Simulation summary

compound  symmetry  method  remark  result
CdSnS2  C2/m  r2SCAN+SOC  -  unit cell volume 358.9 Å³; number of atoms in the cell 16
tetragonal potassium tetrabromopalladate (K₂PdBr₄)  P4/mmm  DFT-PBE  -  unit cell volume 253.9 Å³; number of formula units Z 1
tetragonal V₂RhPt  P4/mmm  HISS  -  unit cell volume 53.51 Å³; number of formula units Z 1
monoclinic GaCH₃Te  C2  r2SCAN+rVV10  -  unit cell volume (24 atoms) 377.5 Å³; volume per atom 15.73 Å³
MoAu6Al  P4/mmm  DFT-PBEsol  not the ground state  unit cell volume 133.7 Å³; number of formula units Z 1
orthorhombic magnesium indate (MgIn₂O₄)  Cmce  hybrid DFT (HSE06)  -  unit cell volume 345.0 Å³; number of formula units Z 4; volume per atom 12.32 Å³
rhombohedral Hf₅C₄N  R3̄m  DFT-PBEsol  -  unit cell volume (hexagonal axes, Z = 3) 361.7 Å³
HfTiSi4  Pmma  PET-OMat-S (machine-learned potential)  -  unit cell volume (12 atoms) 185.0 Å³